Simulation summary

Sr4Se3S (P4/mmm) by r2SCAN+rVV10 shifted to the HSE06 gap -> onset of direct absorption at 1 per μm 3.65 eV, calculated onset above band gap 0.55 eV, onset of direct absorption at 10 per μm 3.85 eV, direct absorption at 589 nm 0.00 per μm, efficiency of an ideal solar cell 0.5 μm thick by direct absorption 0.8 %
Co(O2)F2 (P2/c) by r2SCAN+U+rVV10 shifted to the HSE06 gap -> onset of direct absorption at 1 per μm 4.47 eV, onset of direct absorption at 10 per μm 4.50 eV, direct absorption at 589 nm 0.00 per μm, efficiency of an ideal solar cell 0.5 μm thick by direct absorption 0.0 %
C4H10Bi (P2_1/c) by r2SCAN+rVV10 shifted to the HSE06 gap -> onset of direct absorption at 1 per μm 3.20 eV, calculated onset above band gap 0.00 eV, onset of direct absorption at 10 per μm 3.52 eV, direct absorption at 589 nm 0.00 per μm, efficiency of an ideal solar cell 0.5 μm thick by direct absorption 2.8 %
TlAgB2Br8 (R-3) by r2SCAN+rVV10 shifted to the HSE06 gap -> onset of direct absorption at 1 per μm 4.97 eV, calculated onset above band gap 0.36 eV, onset of direct absorption at 10 per μm 5.40 eV, direct absorption at 589 nm 0.00 per μm, efficiency of an ideal solar cell 0.5 μm thick by direct absorption 0.0 %
C10H7Br2NO3S (P-1) by r2SCAN+rVV10 shifted to the HSE06 gap -> onset of direct absorption at 1 per μm 3.68 eV, calculated onset above band gap 0.12 eV, onset of direct absorption at 10 per μm 3.70 eV, direct absorption at 589 nm 0.00 per μm, efficiency of an ideal solar cell 0.5 μm thick by direct absorption 0.6 %
Mg2I3Br (C2/m) by r2SCAN+rVV10 shifted to the HSE06 gap -> onset of direct absorption at 1 per μm 4.96 eV, calculated onset above band gap 0.59 eV, onset of direct absorption at 10 per μm 5.56 eV, direct absorption at 589 nm 0.00 per μm, efficiency of an ideal solar cell 0.5 μm thick by direct absorption 0.0 %
PuHICl (R3m) by r2SCAN+rVV10 shifted to the HSE06 gap -> onset of direct absorption at 1 per μm 3.02 eV, calculated onset above band gap 0.04 eV, onset of direct absorption at 10 per μm 3.10 eV, direct absorption at 589 nm 0.00 per μm, efficiency of an ideal solar cell 0.5 μm thick by direct absorption 3.6 %
Al2S3 (Cc) by r2SCAN shifted to the HSE06 gap -> onset of direct absorption at 1 per μm 4.13 eV, calculated onset above band gap 0.14 eV, onset of direct absorption at 10 per μm 5.04 eV, direct absorption at 589 nm 0.00 per μm, efficiency of an ideal solar cell 0.5 μm thick by direct absorption 0.0 %
Pb2BaCl6 (P-31m) by r2SCAN shifted to the HSE06 gap with spin–orbit coupling -> onset of direct absorption at 1 per μm 4.24 eV, calculated onset above band gap 0.34 eV, onset of direct absorption at 10 per μm 4.46 eV, direct absorption at 589 nm 0.00 per μm, efficiency of an ideal solar cell 0.5 μm thick by direct absorption 0.0 %
Rb3LaPm2O6 (C2/m) by r2SCAN shifted to the HSE06 gap (remark: 4f levels left out) -> onset of direct absorption at 1 per μm 4.92 eV, calculated onset above band gap 0.06 eV, onset of direct absorption at 10 per μm 5.38 eV, direct absorption at 589 nm 0.00 per μm, efficiency of an ideal solar cell 0.5 μm thick by direct absorption 0.0 %
MnLiKSe2 (I-4m2) by r2SCAN shifted to the HSE06 gap -> onset of direct absorption at 1 per μm 3.39 eV, calculated onset above band gap 0.39 eV, onset of direct absorption at 10 per μm 3.73 eV, direct absorption at 589 nm 0.00 per μm, efficiency of an ideal solar cell 0.5 μm thick by direct absorption 1.4 %
CoRb3F6 (C2/m) by r2SCAN+U shifted to the HSE06 gap -> onset of direct absorption at 1 per μm 4.29 eV, calculated onset above band gap 0.10 eV, onset of direct absorption at 10 per μm 5.47 eV, direct absorption at 589 nm 0.00 per μm, efficiency of an ideal solar cell 0.5 μm thick by direct absorption 0.0 %
Na2TlCeBr6 (R3) by r2SCAN+U shifted to the HSE06 gap -> onset of direct absorption at 1 per μm 5.39 eV, calculated onset above band gap 0.83 eV, onset of direct absorption at 10 per μm 6.85 eV, direct absorption at 589 nm 0.00 per μm, efficiency of an ideal solar cell 0.5 μm thick by direct absorption 0.0 %
C7H10FO7PS (P-1) by r2SCAN+rVV10 shifted to the HSE06 gap -> onset of direct absorption at 1 per μm 5.43 eV, calculated onset above band gap 0.01 eV, onset of direct absorption at 10 per μm 5.48 eV, direct absorption at 589 nm 0.00 per μm, efficiency of an ideal solar cell 0.5 μm thick by direct absorption 0.0 %
MnRb2P4O12 (P2_1/c) by r2SCAN+U shifted to the HSE06 gap -> onset of direct absorption at 1 per μm 6.70 eV, calculated onset above band gap 1.13 eV, onset of direct absorption at 10 per μm 8.27 eV, direct absorption at 589 nm 0.00 per μm, efficiency of an ideal solar cell 0.5 μm thick by direct absorption 0.0 %
ErTl2Br5 (C2/c) by r2SCAN+rVV10 shifted to the HSE06 gap (remark: 4f levels left out) -> onset of direct absorption at 1 per μm 4.39 eV, calculated onset above band gap 0.30 eV, onset of direct absorption at 10 per μm 4.57 eV, direct absorption at 589 nm 0.00 per μm, efficiency of an ideal solar cell 0.5 μm thick by direct absorption 0.0 %
Na3Ag3HgCl8 (R-3m) by r2SCAN shifted to the HSE06 gap -> onset of direct absorption at 1 per μm 4.24 eV, calculated onset above band gap 0.82 eV, onset of direct absorption at 10 per μm 5.09 eV, direct absorption at 589 nm 0.00 per μm, efficiency of an ideal solar cell 0.5 μm thick by direct absorption 0.2 %
NaHSeO4 (P2_1/c) by r2SCAN shifted to the HSE06 gap -> onset of direct absorption at 1 per μm 6.31 eV, calculated onset above band gap 0.47 eV, onset of direct absorption at 10 per μm 6.91 eV, direct absorption at 589 nm 0.00 per μm, efficiency of an ideal solar cell 0.5 μm thick by direct absorption 0.0 %
ULi2O4 (Pnma) by r2SCAN shifted to the HSE06 gap with spin–orbit coupling -> onset of direct absorption at 1 per μm 3.64 eV, calculated onset above band gap 0.08 eV, onset of direct absorption at 10 per μm 4.47 eV, direct absorption at 589 nm 0.00 per μm, efficiency of an ideal solar cell 0.5 μm thick by direct absorption 0.7 %
C10H12ClNO (P-1) by r2SCAN+rVV10 shifted to the HSE06 gap -> onset of direct absorption at 1 per μm 4.68 eV, calculated onset above band gap 0.27 eV, onset of direct absorption at 10 per μm 4.77 eV, direct absorption at 589 nm 0.00 per μm, efficiency of an ideal solar cell 0.5 μm thick by direct absorption 0.0 %
NaKCs2S2 (Ibam) by r2SCAN+rVV10 shifted to the HSE06 gap -> onset of direct absorption at 1 per μm 3.66 eV, calculated onset above band gap 0.14 eV, onset of direct absorption at 10 per μm 4.30 eV, direct absorption at 589 nm 0.00 per μm, efficiency of an ideal solar cell 0.5 μm thick by direct absorption 0.7 %
TlCsGeOSe2 (C2/m) by r2SCAN+rVV10 shifted to the HSE06 gap -> onset of direct absorption at 1 per μm 3.07 eV, calculated onset above band gap 0.19 eV, onset of direct absorption at 10 per μm 3.58 eV, direct absorption at 589 nm 0.00 per μm, efficiency of an ideal solar cell 0.5 μm thick by direct absorption 4.0 %